First-principles data

At the rev-vdW-DF2 level, VSn2PtS8 (space group P2/m) (-1.2% uniaxial strain along [100]) shows a first-shell Sn bond distance (max.) of 2.565 Å and an avg. transverse strain ε$_T$ of 0.469 %.